Simulation summary

We ran r2SCAN+rVV10 on SrHgGeSe4 (Ama2) and found that its entropy of lattice vibrations at 50 K is 58.8 J/(mol K), its entropy of lattice vibrations at 100 K is 131.6 J/(mol K), its entropy of lattice vibrations at 200 K is 233.1 J/(mol K), its entropy of lattice vibrations at 298 K is 298.9 J/(mol K), its entropy of lattice vibrations at 600 K is 417.9 J/(mol K) and its entropy of lattice vibrations at 1000 K is 506.8 J/(mol K).
We ran r2SCAN+rVV10 on WMo3S8 (P-6m2) and found that its entropy of lattice vibrations at 50 K is 14 J/(mol K), its entropy of lattice vibrations at 100 K is 55 J/(mol K), its entropy of lattice vibrations at 200 K is 161 J/(mol K), its entropy of lattice vibrations at 298 K is 252 J/(mol K), its entropy of lattice vibrations at 600 K is 442 J/(mol K) and its entropy of lattice vibrations at 1000 K is 590 J/(mol K).
When Rb2SiF6 (Fm-3m) is calculated with DFT-r2SCAN, the entropy of lattice vibrations at 50 K is 38.7 J/(mol K), the entropy of lattice vibrations at 100 K is 95.4 J/(mol K), the entropy of lattice vibrations at 200 K is 181.8 J/(mol K), the entropy of lattice vibrations at 298 K is 247.5 J/(mol K), the entropy of lattice vibrations at 600 K is 385.2 J/(mol K) and the entropy of lattice vibrations at 1000 K is 495.0 J/(mol K).
When Ba2P2TeO9 (P-1) is calculated with DFT-r2SCAN, the entropy of lattice vibrations at 50 K is 32 J/(mol K), the entropy of lattice vibrations at 100 K is 97 J/(mol K), the entropy of lattice vibrations at 200 K is 210 J/(mol K), the entropy of lattice vibrations at 298 K is 300 J/(mol K), the entropy of lattice vibrations at 600 K is 496 J/(mol K) and the entropy of lattice vibrations at 1000 K is 661 J/(mol K).
When Rb2PO3F (Pnma) is calculated with DFT-r2SCAN, the entropy of lattice vibrations at 50 K is 36.4 J/(mol K), the entropy of lattice vibrations at 100 K is 88.9 J/(mol K), the entropy of lattice vibrations at 200 K is 159.6 J/(mol K), the entropy of lattice vibrations at 298 K is 210.0 J/(mol K), the entropy of lattice vibrations at 600 K is 312.2 J/(mol K) and the entropy of lattice vibrations at 1000 K is 395.5 J/(mol K).
We ran DFT-r2SCAN on MgZrPd2Bi2 (I-42d) and found that its entropy of lattice vibrations at 50 K is 30.0 J/(mol K), its entropy of lattice vibrations at 100 K is 88.8 J/(mol K), its entropy of lattice vibrations at 200 K is 175.8 J/(mol K), its entropy of lattice vibrations at 298 K is 232.2 J/(mol K), its entropy of lattice vibrations at 600 K is 334.8 J/(mol K) and its entropy of lattice vibrations at 1000 K is 410.4 J/(mol K).
We ran r2SCAN+rVV10 on PdPS (Pbcn) and found that its entropy of lattice vibrations at 50 K is 6.0 J/(mol K), its entropy of lattice vibrations at 100 K is 20.4 J/(mol K), its entropy of lattice vibrations at 200 K is 49.8 J/(mol K), its entropy of lattice vibrations at 298 K is 73.5 J/(mol K), its entropy of lattice vibrations at 600 K is 121.2 J/(mol K) and its entropy of lattice vibrations at 1000 K is 158.4 J/(mol K).
When Na2Ta4O11 (R-3c) is calculated with DFT-r2SCAN, the entropy of lattice vibrations at 50 K is 29 J/(mol K), the entropy of lattice vibrations at 100 K is 99 J/(mol K), the entropy of lattice vibrations at 200 K is 241 J/(mol K), the entropy of lattice vibrations at 298 K is 359 J/(mol K), the entropy of lattice vibrations at 600 K is 612 J/(mol K) and the entropy of lattice vibrations at 1000 K is 818 J/(mol K).
When Cs2ZrO3 (Cmcm) is calculated with DFT-r2SCAN, the entropy of lattice vibrations at 50 K is 36.6 J/(mol K), the entropy of lattice vibrations at 100 K is 82.8 J/(mol K), the entropy of lattice vibrations at 200 K is 150.6 J/(mol K), the entropy of lattice vibrations at 298 K is 198.6 J/(mol K), the entropy of lattice vibrations at 600 K is 294.6 J/(mol K) and the entropy of lattice vibrations at 1000 K is 369.0 J/(mol K).
We ran r2SCAN+rVV10 on ThOTe (P4/nmm) and found that its entropy of lattice vibrations at 50 K is 12.3 J/(mol K), its entropy of lattice vibrations at 100 K is 36.6 J/(mol K), its entropy of lattice vibrations at 200 K is 74.1 J/(mol K), its entropy of lattice vibrations at 298 K is 100.2 J/(mol K), its entropy of lattice vibrations at 600 K is 150.0 J/(mol K) and its entropy of lattice vibrations at 1000 K is 187.5 J/(mol K).
When Zr2N2Se (P6_3/mmc) is calculated with DFT-r2SCAN, the entropy of lattice vibrations at 50 K is 5.5 J/(mol K), the entropy of lattice vibrations at 100 K is 26.5 J/(mol K), the entropy of lattice vibrations at 200 K is 70.5 J/(mol K), the entropy of lattice vibrations at 298 K is 107.0 J/(mol K), the entropy of lattice vibrations at 600 K is 183.5 J/(mol K) and the entropy of lattice vibrations at 1000 K is 245.0 J/(mol K).
We ran DFT-r2SCAN on SmPS4 (I4_1/acd) and found that its entropy of lattice vibrations at 50 K is 18.6 J/(mol K), its entropy of lattice vibrations at 100 K is 56.4 J/(mol K), its entropy of lattice vibrations at 200 K is 121.2 J/(mol K), its entropy of lattice vibrations at 298 K is 169.8 J/(mol K), its entropy of lattice vibrations at 600 K is 265.8 J/(mol K) and its entropy of lattice vibrations at 1000 K is 340.2 J/(mol K).
When TaOF3 (Cmcm) is calculated with r2SCAN+rVV10, the entropy of lattice vibrations at 50 K is 10.5 J/(mol K), the entropy of lattice vibrations at 100 K is 34.5 J/(mol K), the entropy of lattice vibrations at 200 K is 81.0 J/(mol K), the entropy of lattice vibrations at 298 K is 118.0 J/(mol K), the entropy of lattice vibrations at 600 K is 194.0 J/(mol K) and the entropy of lattice vibrations at 1000 K is 255.0 J/(mol K).
When monazite-type LaAsO4 (P21/c) is calculated with DFT-r2SCAN, the entropy of lattice vibrations at 50 K is 10.2 J/(mol K), the entropy of lattice vibrations at 100 K is 36.6 J/(mol K), the entropy of lattice vibrations at 200 K is 87.6 J/(mol K), the entropy of lattice vibrations at 298 K is 128.4 J/(mol K), the entropy of lattice vibrations at 600 K is 216.6 J/(mol K) and the entropy of lattice vibrations at 1000 K is 288.6 J/(mol K).
When Na3Co(CO3)2Cl (Fd-3) is calculated with r2SCAN+U, the entropy of lattice vibrations at 50 K is 18 J/(mol K), the entropy of lattice vibrations at 100 K is 74 J/(mol K), the entropy of lattice vibrations at 200 K is 186 J/(mol K), the entropy of lattice vibrations at 298 K is 270 J/(mol K), the entropy of lattice vibrations at 600 K is 450 J/(mol K) and the entropy of lattice vibrations at 1000 K is 601 J/(mol K).
We ran r2SCAN+rVV10 on Ba6TeSe3S2 (C2/m) and found that its entropy of lattice vibrations at 50 K is 88 J/(mol K), its entropy of lattice vibrations at 100 K is 229 J/(mol K), its entropy of lattice vibrations at 200 K is 415 J/(mol K), its entropy of lattice vibrations at 298 K is 530 J/(mol K), its entropy of lattice vibrations at 600 K is 737 J/(mol K) and its entropy of lattice vibrations at 1000 K is 889 J/(mol K).